First-principles data

r2SCAN+SOC gives Ti₅V₈ (R3̄m) a spin magnetisation of 0.22 T.
HSE06+SOC gives holes in YCu2ScTe4 (P2/m) a Seebeck coefficient (1e+18 cm⁻³ doping, 300 K) of 349 μV K⁻¹, a Seebeck coefficient (1e+19 cm⁻³ doping, 300 K) of 171 μV K⁻¹ and a Seebeck coefficient (1e+20 cm⁻³ doping, 300 K) of 71 μV K⁻¹.
DFT (r2SCAN) gives Nb₂PRbS₁₀ (Pc) an elastic stiffness constant C44 of 11.7 GPa, an elastic stiffness constant C55 of 12.5 GPa, an elastic stiffness constant C66 of 5.0 GPa, an elastic stiffness constant C15 of 1.9 GPa, an elastic stiffness constant C25 of 0.0 GPa and an elastic stiffness constant C35 of -19.6 GPa.
DFT (r2SCAN) gives CuLiS₃Zr (P2₁/m) an electron effective mass of 0.58 mₑ.
DFT (r2SCAN) gives Hf₂MgO₅ (Cmcm) a calculated minimum direct energy gap of 5.42 eV and a calculated Eg^SOC of 5.41 eV.
HSE06+SOC predicts that ordered Hg₀.₅Zn₀.₅Se (Cm) has an undoped Seebeck coefficient α at 600 K (scattering rate ∝ DOS) of -704 μV K⁻¹ and an undoped Seebeck coefficient α at 900 K (scattering rate ∝ DOS) of -464 μV K⁻¹.
r2SCAN+SOC gives Ag₃Al (Cmmm) (cell parameters taken from Zn₃Al) (remark: doubtful) a Fermi-surface average of vF of 10.55 10⁵ m/s.
DFT (r2SCAN) predicts that Ca₄PdSr (Immm) has a visible light transmittance of a 10 nm film of 64 %, a spectral width of the indefinite-permittivity range of 0.00 eV and a mean imaginary part of the interband dielectric function from 800 to 2500 nm of 31.
DFT (r2SCAN) predicts that BaAg6Ga2 (P4/mmm) has a NN Ga–Ga separation of 2.61 angstrom, a dNN(Ag–Ga) of 2.70 angstrom, a NN Ag–Ag separation of 2.85 angstrom and a dNN(Ba–Ag) of 3.50 angstrom.
DFT (r2SCAN) gives La₄Pd₃Rh (Pmm2) an imaginary dielectric function ε2 (interband only) at 3 eV of 14 and an imaginary dielectric function ε2 (interband only) at 5 eV of 8.1.
r2SCAN with HSE06 band edges gives Y on Ba's site in Ba2LaTaO6 (P21/c) (remark: further charges may be stable) a ZPL energy for hole capture by the 0 charge state of 4.68 eV, a Franck-Condon shift dFC for capture of a hole by a center of charge 0 of 0.95 eV, an avg. phonon energy (h⁺ capture at q = 0) of 70 meV, a Huang–Rhys factor (lower bound) for hole capture in the 0 charge state of 13.5, a classical nonradiative hole-trapping barrier (defect charge 0 before capture) of 3.68 eV and a PL peak position for radiative hole capture by the 0 charge state of 3.74 eV.
r2SCAN+rVV10 gives HgPuO2(TeO3)2 (C2/m) an E_exf of 40.4 meV Å⁻², an exfoliation energy E_exf of 108 meV/atom and a monolayer ionization potential of 5.58 eV.
DFT (r2SCAN) predicts that Cs₂F₆Ti (Fm3̄m) has an E_f of -3.5 eV atom⁻¹.
r2SCAN+SOC gives conduction electrons in Ag₂MgS₄Si (I4̄) a Seebeck coefficient (1e+18 cm⁻³ doping, 300 K) of -319 μV K⁻¹, a Seebeck coefficient (1e+19 cm⁻³ doping, 300 K) of -140 μV K⁻¹ and a Seebeck coefficient (1e+20 cm⁻³ doping, 300 K) of -38 μV K⁻¹.
HSEsol predicts that Mg2HgZn3O6 (P3m1) has a calculated electronic band gap of 1.2 eV.
PET-OMat-S (machine-learned potential) predicts that Au₃Nb (P6₃/mmc) has a lowest optical-branch frequency at the BZ center (negative for an imaginary mode) of -32.79 1/cm.
r2SCAN+rVV10 gives BaP₃ (P2₁/c) (at 600 kelvin) a cubic anharmonic force as a percentage of the harmonic force at classical thermal displacements of 28, a four-phonon scattering as a percentage of all scattering of heat-carrying phonons of 12 and a coherences' conductivity κC as a percentage of total lattice thermal conductivity of 18.
r2SCAN+U predicts that Ba₂La₂Mn₄O₁₁ (Cmmm) (at 600 kelvin) has a cubic anharmonic force as a percentage of the harmonic force at classical thermal displacements of 22, a four-phonon scattering as a percentage of all scattering of heat-carrying phonons of 11 and a coherences' conductivity κC as a percentage of total lattice thermal conductivity of 28.
r2SCAN with HSE06 band edges gives Al on Be's site in Na2BeSiO4 (P21/c) (in the growth that favours it most) (remark: further charges may be stable) a formation energy with the Fermi level at midgap of -0.24 eV.
DFT (r2SCAN) predicts that NbMn4Pt (F-43m) has a reflectivity (450 nm) of 55 %, a reflectivity (550 nm) of 60 %, a reflectivity (633 nm) of 62 % and a reflectivity (650 nm) of 62 %.
DFT (r2SCAN) gives Nb₃Zr (Cmcm) an average Bader volume per Zr atom of 16.7 Å³ and an average Bader volume per Nb atom of 20.1 Å³.
DFT (r2SCAN) gives GeHfMg₂O₆ (R3) a cell volume per atom of 10 Å3/atom.
DFT (r2SCAN) predicts that PtRh₂V (Ama2) has a maximum ρλ over the transport axes of 12.8 ×10⁻¹⁶ Ω m².
TASK gives AgO₆ScSi₂ (C2/c) a calculated direct–fundamental bandgap difference (TASK) of 0.07 eV.
DFT (r2SCAN) gives CaMg9Zn3 (C2/m) an imaginary dielectric function ε2 (interband only) at 3 eV of 5.7 and an imaginary dielectric function ε2 (interband only) at 5 eV of 1.5.
DFT (r2SCAN) gives PSiZn (C2/m) a C_abs/V of a small sphere in water (400–700 nm) of 2.8 μm²/μm³ and a C_abs/V of a small sphere in water (700–1350 nm) of 0.42 μm²/μm³.
MACE-MPA-0 (machine-learned potential) gives Fe₈GeSi₃Zr₂ (Amm2) a G_Hill of 73.72 GPa, a VRH-averaged elastic modulus E of 192.3 GPa, a highest zone-center phonon frequency of the computed cell of 366.7 1/cm, a ΔE_mix vs. P42/mnm ZrFe₄Si₂ and P42/mnm ZrFe₄Ge₂ of 2.336 meV/atom, a νH of 0.304 and a longitudinal sound speed in the polycrystalline material of 6.034 km s⁻¹.
PBEsol+SOC gives NaAu2 (Fd-3m) a free-carrier plasma frequency of 5.4 eV, a root-mean-square Fermi velocity of 0.93 ×10⁶ m/s, a N(EF) for both spins of 0.25 per eV per atom, an electron–phonon coupling constant λ of 0.23, a transport electron-phonon coupling constant of 0.23 and a median phonon energy weighted by α_tr²F(ω)/ω of 7.8 meV.
r2SCAN+rVV10 gives CuTe₄V₂ (Fd3̄m) a calculated Eg^SOC of 0.00 eV.
DFT (r2SCAN) gives Na₂O₅Si₂ (P2₁/c) a one-dimensional rms displacement of Na atoms at 0 K of 0.065 angstrom, a one-dimensional rms displacement of Si atoms at 0 K of 0.043 angstrom and a one-dimensional rms displacement of O atoms at 0 K of 0.059 angstrom.
r2SCAN+rVV10 predicts that BaBrCaP (R3m) has an ab-plane effective electron mass of 0.49 mₑ and a c-axis electron effective mass of 0.51 mₑ.
r2SCAN+SOC gives AgAlCr₄S₈ (F4̄3m) a magnetic anisotropy constant K of -0.045 MJ/m³ and a magnetocrystalline anisotropy energy of -0.018 meV per magnetic atom.